Computed values

Formula, Space group, Method, Mean distance from S to its 3 nearest neighbours [Å], Mean distance from Se to its 3 nearest neighbours [Å]
monoclinic ordered Mo0.75W0.25Se1.5S0.5, "Cm, monoclinic", r2SCAN+D3(BJ), 2.407, 2.524